First-principles data

CdLaPt2Al2 [P-3m1] / r²SCAN+SOC / cell volume: 119.5 Å³ / number of atoms in the cell: 6
MoMn2Al [P4/mmm] / DFT-r2SCAN (remark: doubtful) / cell volume: 58.34 Å³ / number of atoms in the cell: 4
PtSiGe [Pmn21] / DFT-HSE06 / cell volume: 99.81 Å³ / number of atoms in the cell: 6
BaCuSn2 [Cmcm] / DFT-r2SCAN / cell volume: 438.6 Å³ / number of atoms in the cell: 16
Ga3AlNAs3 [Pmm2] / DFT-r2SCAN / cell volume (8 atoms): 155.4 Å³
HfO2 [P42/nmc] / DFT (LDA) / cell volume (6 atoms): 63.38 Å³
CuPt-ordered InAlP2 [R3m] / DFT-r2SCAN / cell volume (hexagonal axes): 275.7 Å³ / number of atoms in the cell: 12 / volume per atom: 22.98 Å³
HfZrO4 [P-421m] / DFT-PBE / cell volume: 154.2 Å³ / number of atoms in the cell: 12